DFT results

HfMn2Al5 [I4/mmm] by r2SCAN → μ_0M_s 0.54 T, electron spin polarisation at εF -28 %
hexagonal Ru₃V [P6₃/mmc] by r2SCAN → μ_0M_s 0.067 T, electron spin polarisation at εF 12 %
cubic AuEuCaAs [F4̄3m] by r2SCAN → μ_0M_s 0.83 T, electron spin polarisation at εF 96 %
VFe3Ga [Cmcm] by r2SCAN → μ_0M_s 1.12 T, electron spin polarisation at εF -21 %
Na2CaUF8 [I-4m2] by r²SCAN+U → μ_0M_s 0.14 T
cubic NbNiBa₂O₆ [Fm3̄m] by r²SCAN+U → μ_0M_s 0.089 T, electron spin polarisation at εF 100 %
CoTe2 [Pa-3] by r2SCAN → μ_0M_s 0.18 T, electron spin polarisation at εF 86 %
trigonal InCo₈Zr₃ [P3m1] by r2SCAN → μ_0M_s 0.73 T, electron spin polarisation at εF -47 %
tetragonal PdPbNaF₆ [P4₂nm] by r2SCAN → μ_0M_s 0.082 T
LiUCl5 [C2/c] by r²SCAN+U → μ_0M_s 0.11 T
orthorhombic Sn₃AlBa₄ [Pmm2] by r2SCAN → μ_0M_s 0.021 T, electron spin polarisation at εF -39 %
cubic PtPd₇ [Fm3̄m] by r2SCAN → μ_0M_s 0.29 T, electron spin polarisation at εF -47 %
monoclinic MnCuRbSe₂S [P2₁/m] by r2SCAN → μ_0M_s 0.25 T, electron spin polarisation at εF 78 %
Na2TlMnCl8 [P-1] by r²SCAN+U+rVV10 → μ_0M_s 0.16 T
monoclinic Mn₃KCs₂F₁₂ [C2/c] by r²SCAN+U → μ_0M_s 0.47 T
monoclinic IrNa₅O₆ [C2/m] by r2SCAN → μ_0M_s 0.16 T, electron spin polarisation at εF 100 %
orthorhombic RuCoMn₄ [Cmmm] by r2SCAN → μ_0M_s 0.13 T, electron spin polarisation at εF -16 %
tetragonal ordered TiMnFeGa₀.₅Al₀.₅ [P4̄m2] by r2SCAN → μ_0M_s 0.88 T, electron spin polarisation at εF 1 %
rhombohedral Co₈NbZr₃ [R3m] by r2SCAN → μ_0M_s 0.67 T, electron spin polarisation at εF 32 %
tetragonal Mo₂PaZnO₈ [I4̄] by r²SCAN+U → μ_0M_s 0.26 T
KCrVCl6 [P-31c] by r²SCAN+U+rVV10 → μ_0M_s 0.30 T
orthorhombic FeZrSi [Pnma] by r2SCAN → μ_0M_s 0.51 T, electron spin polarisation at εF -45 %
tetragonal Pd₃Ni₄Co [I4/mmm] by r2SCAN → μ_0M_s 0.74 T, electron spin polarisation at εF -76 %
tetragonal Pt₅Ni₄ [I4/mmm] by r2SCAN → μ_0M_s 0.53 T, electron spin polarisation at εF -72 %